{"formula": "NaCl2", "sg": "I4/mmm", "xc": "MACE-MPA-0 (machine-learned potential)", "volume of the conventional unit cell [Å³]": 375.5, "number of formula units Z": 4, "volume per atom [Å³]": 31.29}
{"formula": "InGaAlN3", "sg": "Cc", "xc": "DFT-PBE", "volume of the conventional unit cell [Å³]": 305.4, "number of atoms in the cell": 24}
{"formula": "ordered W0.5Mo0.5Se2", "sg": "Cm", "xc": "r2SCAN+D3(BJ)", "volume of the conventional unit cell [Å³]": 246.2, "number of atoms in the cell": 12}
{"formula": "Rb3TlPu2O9", "sg": "P-3m1", "xc": "r2SCAN+U", "volume of the conventional unit cell [Å³]": 256.2, "number of formula units Z": 1}
{"formula": "Ir5Ge", "sg": "C2/m", "xc": "DFT-r2SCAN", "volume of the conventional unit cell (Z = 2) [Å³]": 170.9}
{"formula": "AuCuSb", "sg": "F-43m", "xc": "PET-OMat-S (machine-learned potential)", "volume of the conventional unit cell (Z = 4) [Å³]": 252.7}
{"formula": "Hg2SeTe", "sg": "C2", "xc": "DFT-r2SCAN", "volume of the conventional unit cell [Å³]": 1040, "number of formula units Z": 8}
{"formula": "PrSm3S6", "sg": "P21/m", "xc": "r2SCAN+rVV10", "volume of the conventional unit cell [Å³]": 496.4, "number of atoms in the cell": 20, "volume per atom [Å³]": 24.82}
{"formula": "Li2TeI6", "sg": "P-31m", "xc": "r2SCAN+D3(BJ)", "volume of the conventional unit cell [Å³]": 316.7, "number of formula units Z": 1}
{"formula": "Sc3GaO6", "sg": "R3", "xc": "PET-OMAD-S (machine-learned potential)", "volume of the conventional unit cell (hexagonal axes) [Å³]": 331.8, "number of formula units Z": 3}
{"formula": "ScHfTi2P2", "sg": "I4mm", "xc": "DFT-PBEsol", "volume of the conventional unit cell [Å³]": 189.6, "number of atoms in the cell": 12}
{"formula": "Ba3U2NpO9", "sg": "P-3m1", "xc": "r2SCAN+U", "volume of the conventional unit cell [Å³]": 265.9, "number of atoms in the cell": 15}
{"formula": "SrMg5", "sg": "P6/mmm", "xc": "HISS", "volume of the conventional unit cell (6 atoms) [Å³]": 169.5}
{"formula": "Ag3In2I5", "sg": "C2/m", "xc": "PET-MAD-S 1.6 (machine-learned potential)", "volume of the conventional unit cell [Å³]": 667.2, "number of atoms in the cell": 20}
{"formula": "LuMo5", "sg": "P4/mmm", "xc": "HSE12+SOC", "volume of the conventional unit cell (6 atoms) [Å³]": 100.9}
{"formula": "Ca4NiGa3", "sg": "Pmm2", "xc": "DFT-r2SCAN", "volume of the conventional unit cell [Å³]": 201.2, "number of formula units Z": 1}
{"formula": "Nb2PtSi2", "sg": "Immm", "xc": "PET-OMat-S (machine-learned potential)", "volume of the conventional unit cell (10 atoms) [Å³]": 156.1, "volume per atom [Å³]": 15.61}
{"formula": "In2PSb", "sg": "Cm", "xc": "DFT-HSE06", "volume of the conventional unit cell [Å³]": 480.3, "number of formula units Z": 4, "volume per atom [Å³]": 30.02}
{"formula": "K2Ge2O3", "sg": "I213", "xc": "r2SCAN+rVV10", "volume of the conventional unit cell (Z = 4) [Å³]": 502.3, "volume per atom [Å³]": 17.94}
{"formula": "Sr4Ca2P3At3", "sg": "C2/m", "xc": "DFT-PBEsol", "volume of the conventional unit cell (24 atoms) [Å³]": 791.4, "volume per atom [Å³]": 32.97}
{"formula": "Rb2SrPuO6", "sg": "Fm-3m", "xc": "DFT-r2SCAN", "volume of the conventional unit cell [Å³]": 696.0, "number of formula units Z": 4, "volume per atom [Å³]": 17.40}
{"formula": "YMnFe4", "sg": "F-43m", "xc": "DFT-r2SCAN", "volume of the conventional unit cell [Å³]": 358.6, "number of formula units Z": 4}
{"formula": "C5H5BF4KNO", "sg": "Pbcm", "xc": "r2SCAN+rVV10", "volume of the conventional unit cell (72 atoms) [Å³]": 797.8}
{"formula": "manganese monosilicide", "sg": "Pm-3m", "xc": "DFT-PBE", "volume of the conventional unit cell [Å³]": 21.86, "number of formula units Z": 1}